Computed values

Compound; Symmetry; Functional; Result
CaMnSiO₄; Pnma; r2SCAN+U; "volume of the unit cell 358.4 Å³; number of formula units Z 4; volume per atom 12.80 Å³"
Cs3LaThSnS6; P6322; r2SCAN+rVV10; "volume of the unit cell (24 atoms) 754.3 Å³; volume per atom 31.43 Å³"
NbZrVN₃; Fmm2; PBE; volume of the unit cell (24 atoms) 260.1 Å³
monoclinic MoTe₂; -; rev-vdW-DF2; "volume of the unit cell (Z = 4) 308.6 Å³; volume per atom 25.72 Å³"